Simulation summary

According to DFT (r2SCAN), Ca<sub>2</sub>NbO<sub>3</sub> [C2/m] (remark: doubtful: the cells may be in different spin or electronic states, so their differences needn't come from the stated change) has a unit cell volume of 149.2 Å³ and a number of atoms in the cell of 12. According to r²SCAN+U, NaMn<sub>2</sub>V<sub>2</sub>(PO<sub>4</sub>)<sub>3</sub> [C2/c] has a unit cell volume (80 atoms) of 896.8 Å³. At the r²SCAN+SOC level, La<sub>2</sub>Ga<sub>3</sub>Ge [Pmm2] shows a unit cell volume of 141.1 Å³, a number of atoms in the cell of 6 and a volume per atom of 23.51 Å³. According to hybrid DFT (HSE06), Cs<sub>4</sub>MgAsP [R3m] has a cell volume (hexagonal axes, 21 atoms) of 1002 Å³. At the DFT (PBEsol) level, Zr<sub>2</sub>Rh<sub>2</sub>GeTe [P-4m2] shows a cell volume of 116.7 Å³, a number of formula units Z of 1 and a volume per atom of 19.45 Å³. At the MACE-MPA-0+D3(BJ) (machine-learned potential) level, Zn<sub>4</sub>SSe<sub>2</sub>Te [Pmm2] shows a volume of the unit cell (8 atoms) of 186.2 Å³ and a volume per atom of 23.28 Å³. According to DFT (PBEsol), Zr3SnC4 [P-43m] has a unit cell volume (8 atoms) of 128.8 Å³ and a volume per atom of 16.10 Å³. At the HSEsol level, In4Al2NSb3As2 [Pm] shows a unit cell volume (Z = 1) of 313.5 Å³.